r²SCAN run on Zr2FeSi3 (P6_3/mmc, hexagonal) finished: cell volume = 174.0 Å³, number of atoms in the cell = 12
r²SCAN run on Ta2AsP (P-6m2) finished: unit cell volume = 66.19 Å³, number of formula units Z = 1